* Hf5Zr2Co2Pd in P4/mbm: r2SCAN states at the Fermi level 0.97 per eV per atom
* Ag7PbF12 in Cm: r2SCAN states at the Fermi level 0.24 per eV per atom
* NiRu2Rh2 in C2/c: r2SCAN states at the Fermi level 1.13 per eV per atom
* In4BaF12 in Im-3m: r2SCAN states at the Fermi level 0.11 per eV per atom
* Cr4CdAgSe8 in F-43m: r2SCAN states at the Fermi level 0.35 per eV per atom
* Y3S4 in Cmmm: r2SCAN states at the Fermi level 0.23 per eV per atom
* AuPd3Am4 in Pmm2: r2SCAN states at the Fermi level 0.61 per eV per atom
* Zr3GaN2 in P63/mmc: r2SCAN states at the Fermi level 0.46 per eV per atom
* Al2Ga4La in Immm: r2SCAN states at the Fermi level 0.13 per eV per atom
* BiCaSr in P4/nmm: r2SCAN+rVV10 states at the Fermi level 0.12 per eV per atom
* Ga6Fe6Hf in Immm: r2SCAN states at the Fermi level 0.37 per eV per atom
* La2Ru2Zn2C in C2/m: r2SCAN states at the Fermi level 0.59 per eV per atom